Computed values

r²SCAN+rVV10 gives CH2ON4 [P4_12_12] a ρ of 1.81 g/cm³, a decomposition energy (negative if stable) of 272 meV/atom and an atomisation energy per atom of 4.48 eV atom⁻¹.
r2SCAN gives MgHgSeS [R3m] a ρ of 5.36 g/cm³, a decomposition energy (negative if stable) of 78 meV/atom and an atomisation energy per atom of 2.81 eV atom⁻¹.
r²SCAN+rVV10 predicts that a-B0.48Al0.29P0.14Si0.09O1.69 (remark: a learned potential made the glass) has a mass density of 2.213 g/cm³, a Young's modulus (Y) of 50.576 GPa, an average coordination number of the cations of 3.598, an average bond length d_avg of 1.553 Å and a per-atom formation energy of -2.720 eV atom⁻¹.
r²SCAN+rVV10 predicts that amorphous In67Sn33 oxide (remark: a learned potential made the glass) has a mass density of 6.78 g/cm³.
In the lab, ZnO2 (Pa-3) shows a density of 5.5 g/cm³ (298 K). r²SCAN+U gives ZnO2 [Pa-3] a ρ of 5.59 g/cm³.
In experiments on ScBO3 (calcite type, R-3c), the density is 3.45 g/cm³. r2SCAN predicts that ScBO3 [R32] has a ρ of 3.42 g/cm³, a decomposition energy (negative if stable) of 18 meV/atom and an atomisation energy per atom of 7.00 eV atom⁻¹.
r2SCAN gives Ba3MoS6 [P1] a ρ of 4.10 g/cm³, a decomposition energy (negative if stable) of 76 meV/atom and an atomisation energy per atom of 4.64 eV atom⁻¹.
r²SCAN+rVV10 gives amorphous Si85B15 oxynitride with 75% N (remark: a learned potential made the glass) a mass density of 2.834 g/cm³, a Young's modulus (Y) of 208.380 GPa, an average coordination number of the cations of 3.838, an average bond length d_avg of 1.687 Å and a per-atom formation energy of -1.447 eV atom⁻¹.
r2SCAN gives Rb2K2Mg2SnSi [Amm2] a ρ of 2.375 g/cm³, a mean nearest-neighbor separation of 3.181 Å, an a-axis length of 6.510 Å, a lattice constant b of 11.08 Å, a unit-cell parameter c of 8.617 Å and a mean distance d_avg of the 2 nearest atoms from the Mg site of 2.675 Å.
r²SCAN+rVV10 predicts that a-B0.39Al0.34Si0.27O1.64 (remark: a learned potential made the glass) has a mass density of 2.241 g/cm³, a Young's modulus (Y) of 59.437 GPa, an average coordination number of the cations of 3.674, an average bond length d_avg of 1.598 Å and a per-atom formation energy of -2.837 eV atom⁻¹.
Experiment gives HgS (P3221) a density of 8.09 g/cm³ (vermilion). Experiment gives HgS (phase not stated) a cohesive energy of 95 kcal/mol. r²SCAN+rVV10 gives cinnabar (HgS) [P3221] a ρ of 8.11 g/cm³, a decomposition energy (negative if stable) of -158 meV/atom and an atomisation energy per atom of 2.15 eV atom⁻¹.
r²SCAN+rVV10 gives a-S0.46As0.29Ge0.15Te0.1 (remark: a learned potential made the glass) a mass density of 3.541 g/cm³, a Young's modulus (Y) of 19.270 GPa, an average coordination number Z of 2.587, an average bond length d_avg of 2.349 Å and a per-atom formation energy of -0.110 eV atom⁻¹.
r2SCAN gives Ca2Rh3Co [R-3m] a ρ of 7.214 g/cm³, a mean nearest-neighbor separation of 2.721 Å, an a-axis length of 5.372 Å, a unit-cell parameter c of 12.37 Å and a mean distance d_avg of the 6 nearest atoms from the Co site of 2.580 Å.
r²SCAN+rVV10 predicts that amorphous Si42Al34Mg24 oxide (remark: a learned potential made the glass) has a mass density of 2.75 g/cm³.
r²SCAN+rVV10 gives a-Zr0.33Hf0.27Y0.21Ti0.19O1.89 (remark: a learned potential made the glass) a mass density of 6.29 g/cm³.
HSE06 gives Ca2PbWO6 [C2/m] a ρ of 6.593 g/cm³, a mean nearest-neighbor separation of 2.050 Å, an a-axis length of 9.979 Å, a lattice constant b of 5.844 Å, a unit-cell parameter c of 5.750 Å and an angle between the a and c axes of the conventional cell of 121.6 deg.
r2SCAN gives BS [C2/m] a ρ of 2.57 g/cm³, a decomposition energy (negative if stable) of 48 meV/atom and an atomisation energy per atom of 5.00 eV atom⁻¹.
r2SCAN gives SrGa4 [I4/mmm] a ρ of 5.81 g/cm³, a decomposition energy (negative if stable) of -52 meV/atom, an atomisation energy per atom of 3.11 eV atom⁻¹ and a DOS at the Fermi level of 0.19 per eV per atom.
r²SCAN+rVV10 predicts that NaZr2B5 [R-3m] has a ρ of 4.60 g/cm³, a decomposition energy (negative if stable) of 73 meV/atom, an atomisation energy per atom of 6.33 eV atom⁻¹ and a DOS at the Fermi level of 0.17 per eV per atom.
r²SCAN+rVV10 predicts that CuNOF4 [C2/m] has a ρ of 3.45 g/cm³, a decomposition energy (negative if stable) of -32 meV/atom and an atomisation energy per atom of 3.41 eV atom⁻¹.
r2SCAN predicts that Mg4CdGeS4Te2 [Cm] has a ρ of 4.320 g/cm³, a mean nearest-neighbor separation of 2.625 Å, an a-axis length of 20.58 Å, a lattice constant b of 3.894 Å, a unit-cell parameter c of 6.746 Å and an angle between the a and c axes of the conventional cell of 108.8 deg.
r²SCAN+rVV10 predicts that Li10BaMg2 [Fmmm] has a ρ of 1.29 g/cm³, a decomposition energy (negative if stable) of 30 meV/atom, an atomisation energy per atom of 1.69 eV atom⁻¹ and a DOS at the Fermi level of 0.53 per eV per atom.
r²SCAN+D4 predicts that La4O4Te [I4/mmm] has a ρ of 5.71 g/cm³, a decomposition energy (negative if stable) of 16 meV/atom and a DOS at the Fermi level of 0.27 per eV per atom.
HSE06 gives Rb2KIrBr6 [Fm-3m] a ρ of 4.182 g/cm³, a mean nearest-neighbor separation of 2.844 Å, an a-axis length of 11.19 Å and a mean bond length at the Rb site for 12-fold coordination of 3.968 Å.